First-principles data

rhombohedral CdHg₂Zn₂O₅ (space group R3m) was studied in HISS+SOC, where its unit cell volume (hexagonal axes) equals 433.5 Å³, its number of formula units Z equals 3 and its volume per atom equals 14.45 Å³.